DFT results

GGA-PBEsol run on Ca₂SeH₂ (I4/mmm, No. 139) finished: enthalpy of formation = -1.16 eV/atom
r²SCAN run on Y₂C₃O₉ (Amm2, No. 38) finished: enthalpy of formation = -2.40 eV/atom
r²SCAN run on CsAu(SO4)2 (P21/c) finished: energy above the convex hull = 0.0 meV per atom, cohesive energy of the solid = 4.06 eV/atom, D_calc = 4.37 g/cm³, formation energy with SOC = -1.343 eV/atom
GGA-PBEsol run on Y2C3N6 (C2/m) (remark: doubtful) finished: harmonic mean of the directional hole effective masses = 1.456 mₑ
r²SCAN+U and HSE06 run on MnCO₃ (P2/c, No. 13) finished: maximum polar LO phonon wavenumber = 1609 cm-1
r²SCAN+rVV10 run on Sn₂SiS₄ (Cm, No. 8) finished: first-neighbor distance r(Si–S) = 2.10 Å, first-neighbor distance r(Sn–S) = 2.76 Å
GGA-PBEsol run on ZrCoZn (Cmcm) (remark: without LO-TO splitting) finished: highest phonon wavenumber at q = 0 (without LO–TO splitting) = 261 cm-1
r²SCAN with HSE06 band edges run on AlMnSi (I4mm, No. 107), In dopant on a Si site finished: (0/1-) charge transition level above the VBM = 0.01 eV, (0/1-) charge transition level below the CBM = 2.03 eV
r²SCAN run on BiGa₈As₇ (F4̄3m, No. 216) finished: first-neighbor distance r(Ga–As) = 2.45 Å, first-neighbor distance r(Ga–Bi) = 2.61 Å
r²SCAN+rVV10 run on PuLiFr₂Br₆ (Fm3̄m, No. 225) finished: m_e* = 11.00 mₑ
r²SCAN+SOC run on InPt₂Hf₂Sb (I4̄2d, No. 122), hole transport (remark: The undoped crystal's own electrons and holes change the coefficient by 10 μV/K or more up to 10¹⁸ per cm³ at 900 K, and the second set's often at heavier doping and lower temperature too. Those values hang on the gap, and on giving electrons and holes the same relaxation time. HSE06 gives these bands a gap of 1.10 eV) finished: Seebeck coefficient S at room temperature and doping concentration 1e+18 cm⁻³ = 537 uV/K, Seebeck coefficient S at room temperature and doping concentration 1e+19 cm⁻³ = 340 uV/K, Seebeck coefficient S at room temperature and doping concentration 1e+20 cm⁻³ = 158 uV/K, Seebeck coefficient S at room temperature and doping concentration 1e+21 cm⁻³ = 44 uV/K
r²SCAN run on InPrO₃ perovskite finished: average energy of the polar longitudinal-optic modes = 59 meV
r²SCAN run on stibiopalladinite (Pd₅Sb₂) finished: first-neighbor distance r(Pd–Sb) = 2.62 Å
optB88-vdW run on RhTa₂Si₂ (P4/mbm, No. 127) finished: enthalpy of formation = -0.49 eV/atom
r²SCAN run on Zn₂Mg₄Ca (Cmmm, No. 65) finished: lightness in the CIE L*a*b* color space = 89, color coordinate a* = 0.00, color parameter b* = -3, C*_ab = 3
r²SCAN+rVV10 run on InMn₂CuTe₄ (I4̄2m, No. 121) finished: m_e* = 0.59 mₑ
r²SCAN run on Li₂Si₂O₅ (Pbcn, No. 60) finished: principal EFG component V_zz at the Li site = -0.152 ×10²¹ V/m², EFG asymmetry parameter η at the Li site = 0.87, magnitude of the Li quadrupole coupling constant = 0.147 MHz, highest-frequency Li NQR line = 0.082 MHz, principal EFG component V_zz at the Si site = -3.68 ×10²¹ V/m², EFG asymmetry parameter η at the Si site = 0.20
r²SCAN shifted to the HSE06 gap run on Nb₂LaFrO₇ (P4/mmm, No. 123) finished: ordinary-ray index of refraction at a wavelength of 589 nm = 2.09, n_c(589 nm) = 2.13
MACE-MPA-0 (machine-learned potential) run on Ir₃AgLa₂Ge₄ (C222, No. 21), Mn dopant on an Ir site (4-fold site), substitution level 1/9 finished: substitution energy = 0.54 eV
r²SCAN run on TaBaF₇ (Pa3̄, No. 205), (100) slab, F termination above F, F (out of TaF), F, Ta (out of TaF) and F finished: energy of occupied surface states above the valence band maximum = 1.24 eV, mean in-plane tensile surface stress = -0.4 N/m
HSE run on LaScZn4 (F-43m) finished: DOS near E_F (about ±0.4 eV) = 0.503 states/eV per atom
r²SCAN run on ScHf3Si4 (Pm) finished: K_0 = 145 GPa
r²SCAN run on thortveitite (Sc₂Si₂O₇) (C2/m, No. 12), Si 2p XPS peak, reference: silicon, in space group 227 finished: binding energy below the valence band edge = 99.29 eV, core-level binding energy shift = 0.50 eV, core-level shift excluding final-state screening = -1.67 eV, final-state screening contribution to the chemical shift = 2.16 eV
r²SCAN+rVV10 run on Sr₃PoSe₂ (P3̄m1, No. 164) finished: per-atom electron population of the occupied Po(6p) states = 5.4, barycentre of the filled part of the Po 6p band referenced to the valence band edge E_v = -1.30 eV, per-atom electron population of the occupied Se(4p) states = 5.4, barycentre of the filled part of the Se 4p band referenced to the valence band edge E_v = -2.11 eV
r²SCAN run on Au₂PdMg₈ (C2/m, No. 12) finished: Bader partial charge averaged over Mg sites = 1.45 e, Bader partial charge averaged over Pd sites = -4.13 e, Bader partial charge averaged over Au sites = -3.73 e
r²SCAN+rVV10 run on Nb₂TaB₆ (P6/mmm, No. 191), (101̄3) slab finished: workfunction = 4.43 eV
r²SCAN with HSE06 band edges run on alpha-Al₂O₃, interstitial Ru atom, under the most favorable growth conditions for the defect (remark: further charges may be stable) finished: E_f(q = +2, E_F = E_VBM) = 0.13 eV, E_f(q = +1, E_F = E_VBM) = 5.62 eV, E_f(q = 0, E_F = E_VBM) = 11.96 eV, E_f(q = -1, E_F = E_VBM) = 18.58 eV
r²SCAN shifted to the HSE06 gap run on Mg₂PbRb₃F₉ (P3̄m1, No. 164) finished: photon energy at which the direct absorption coefficient reaches 1 μm⁻¹ = 6.74 eV, computed optical absorption onset relative to E_g = 0.06 eV, photon energy at which the direct absorption coefficient reaches 10 μm⁻¹ = 6.75 eV, α at 589 nm (direct transitions only) = 0.00 per μm, photovoltaic efficiency limit of a 0.5 μm film from direct optical transitions = 0.0 %
r²SCAN+rVV10 run on TiInTe₂ (P3̄m1, No. 164) finished: site-projected magnetic moment of Ti = 0.74 Bohr magnetons, site-projected magnetic moment of Te = -0.06 Bohr magnetons
r²SCAN+rVV10 run on Al4As2Se3 (Cm) finished: cell volume per atom = 23.9 Å³ per atom
the RPA on the volume (on r²SCAN's orbitals) run on KH2AsO4 (Fdd2) finished: RPA equilibrium volume = 13.11 Å³ per atom
HSE run on RhLa₂Ge (Amm2, No. 38) finished: DOS near E_F (about ±0.4 eV) = 0.620 states/eV per atom